[DFT (r2SCAN)] Ga3CoSc4 [P4/mmm, no. 123]: shear modulus μ = 50.3 GPa, E = 127 GPa, Poisson ratio (ν) = 0.26, ρ_calc = 5.18 g/cm³, bulk modulus under hydrostatic loading = 87.9 GPa, universal anisotropy index A^U = 1.6
[SevenNet-l3i5 (machine-learned potential)] Tl2LaAcTe3Se [Pm, no. 6]: K_0 = 24 GPa